Calculated properties

C15H13ClN2O2 [P-1] was studied in r2SCAN+rVV10, where its C 2p electron count per atom (filled states) equals 2.7, its mean energy of the filled carbon 2p states measured from the valence band edge equals -5.15 eV, its H 1s electron count per atom (filled states) equals 0.7, its mean energy of the filled hydrogen 1s states measured from the valence band edge equals -6.05 eV, its O 2p electron count per atom (filled states) equals 4.4 and its mean energy of the filled oxygen 2p states measured from the valence band edge equals -4.04 eV.

Within r2SCAN, perite (PbBiO2Cl) is found to have a maximum phonon wavenumber of 561 cm⁻¹, a zone-center wavenumber νLO of the highest longitudinal mode of 561 cm⁻¹, an arithmetic mean of the phonon frequencies of 208 cm⁻¹, a Debye temperature from the mean phonon frequency of 399 K, a widest gap in the phonon density of states of 7 cm⁻¹ and a vibrational energy at 0 K of 38.7 meV atom⁻¹.

Within r2SCAN+rVV10, KBa4Bi3O [I4/mcm, no. 140] is found to have a theoretical minimum vertical band gap in the presence of SOC of 0.93 eV.

Within r2SCAN+rVV10, Y2C3(100) covered by VB(010) is found to have an interface separation energy of 3.12 J m⁻², a shortest interatomic distance across the interface of 1.72 Å and a ΔΦ (VB relative to Y2C3) of 0.57 eV.

Within r2SCAN, MnPd14Cu [P4/mmm] (remark: metallic, and in good metals electrons carry most of the heat) is found to have a ratio of bulk modulus to shear modulus of 3.06, a longitudinal wave velocity of 4.73 km s⁻¹, a transverse sound velocity of 2.26 km s⁻¹, a vm of 2.54 km s⁻¹, a Debye temp. of 308 K and a κph,min of 0.86 W/m·K.

Within PBEsol, La2Pd2Si [Immm, no. 71] is found to have a lowest optical-branch frequency at the BZ center (negative for an imaginary mode) of 77.61 cm⁻¹, a dimensionless electron–phonon coupling λel-ph of 0.304 and an electronic mean free path at room temperature of 6.261 nm.

Within HSE06, Cs2DyNp3O12 [R-3m] (remark: 4f levels left out) is found to have a theoretical energy gap for one spin direction of 3.44 eV.

Within r2SCAN, Na3Li3TePo2 [Imm2, no. 44] (+2.25% uniaxial strain along [001]) is found to have a lowest optical-branch frequency at the BZ center (negative for an imaginary mode) of 43.25 cm⁻¹, a ⟨ε∞⟩ of 4.605 and a long-wavelength refractive index n∞ averaged over polarisation directions of 2.146.

KTl2CeOF5 [I4mm, no. 107] was studied in r2SCAN, where its Ce–O nearest-neighbor distance equals 1.92 Å, its Ce–F nearest-neighbor distance equals 2.26 Å, its K–F nearest-neighbor distance equals 2.51 Å and its Tl–F nearest-neighbor distance equals 2.84 Å.

Within r2SCAN, CsPaB2O6 [Pmn2_1, no. 31] is found to have a Vzz(B) of 3.06 ×10²¹ V/m², a η of the EFG at B of 0.22, an abs(CQ) for B of 3.00 MHz and a highest nuclear quadrupole resonance frequency of boron of 1.51 MHz.

AgOF [P-1, no. 2] was studied in r2SCAN, where its elastic stiffness C44 equals 4.1 GPa, its elastic stiffness C55 equals 2.2 GPa, its elastic stiffness C66 equals 7.6 GPa, its elastic stiffness C14 equals 3.4 GPa, its elastic stiffness C15 equals 4.0 GPa and its elastic stiffness C16 equals -0.9 GPa.

Within MACE-MPA-0+D3(BJ) (machine-learned potential), InSiTe3 [P-31m, no. 162] (+2.4% biaxial strain in the (0001) plane, other dimensions held) (remark: without LO-TO splitting) is found to have a highest Γ-point phonon frequency of 484 cm⁻¹.

Within HSE06 + spin-orbit coupling, p-type transport in Föppl-structure lithium peroxide is found to have a maximum PF/τ at room temperature of 26 ×10¹⁰ W/(m K² s), a maximum PF/τ at 600 K of 53 ×10¹⁰ W/(m K² s) and a maximum PF/τ at 900 K of 71 ×10¹⁰ W/(m K² s).

Within r2SCAN, MgNb4O10 [P1, no. 1] (remark: signs depend on the cell's orientation) is found to have a d21 of 0.2 pC/N, a d22 of -0.5 pC/N, a d23 of -2.8 pC/N, a d24 of 3.1 pC/N, a d25 of -1.4 pC/N and a d26 of 0.6 pC/N.

K2MgH4 [I4/mmm, no. 139] was studied in r2SCAN, where its ratio of bulk modulus to shear modulus equals 1.30, its longitudinal wave velocity equals 5.52 km s⁻¹, its transverse sound velocity equals 3.40 km s⁻¹, its vm equals 3.75 km s⁻¹, its Debye temp. equals 448 K and its κph,min equals 1.1 W/m·K.

Rb2LiPbBr5 [Cmc2_1, no. 36] was studied in r2SCAN+rVV10, where its energy above hull (E_hull) equals 8 meV atom⁻¹, its cohesive energy equals 3.16 eV/atom, its volumetric mass density equals 4.36 g cm⁻³ and its formation energy E_f calculated with spin–orbit coupling (SOC) equals -1.598 eV/atom.

Within HSE06, KNaRuCl6 [P-31c, no. 163] is found to have a theoretical VBM–CBM gap of 1.85 eV.

Within r2SCAN, CdTa2O6 [C2/m] is found to have a lowest optical-branch frequency at the BZ center (negative for an imaginary mode) of 83.78 cm⁻¹, a ⟨ε∞⟩ of 4.127 and a long-wavelength refractive index n∞ averaged over polarisation directions of 2.031.

LaNiPdSnSb [P4/nmm, no. 129] was studied in r2SCAN, where its Ni–Sb nearest-neighbor distance equals 2.55 Å, its Pd–Sb nearest-neighbor distance equals 2.64 Å, its Pd–Sn nearest-neighbor distance equals 2.70 Å and its La–Ni nearest-neighbor distance equals 3.33 Å.

CoGaO3 [R-3, no. 148] was studied in r2SCAN+U, where its formation energy per atom equals -1.65 eV/atom.

Within r2SCAN with HSE06 band edges, antimony on the arsenic site in Al8SbAs7 [F-43m, no. 216] (site 4b at 0.5 0.5 0.5, in the growth that favours it most) is found to have a defect formation energy at the valence band maximum (q = 0) of 0.16 eV.

Within r2SCAN+rVV10, niobium trisulfide (NbS3) [P2_1/c, no. 14] is found to have a ratio of bulk modulus to shear modulus of 1.66, a longitudinal wave velocity of 4.54 km s⁻¹, a transverse sound velocity of 2.62 km s⁻¹, a vm of 2.91 km s⁻¹, a Debye temp. of 323 K and a κph,min of 0.76 W/m·K.

MgBiO3 [R-3, no. 148] was studied in LDA, where its theoretical direct gap Eg,dir equals 1.208 eV.

Zr2Ru3PdSi2Ge [Amm2, no. 38] was studied in SCAN (remark: doubtful: the average over energy may be far from the value at the Fermi level itself, and can even change the other way), where its DOS within ~0.2 eV of EF equals 0.592 states/eV per atom.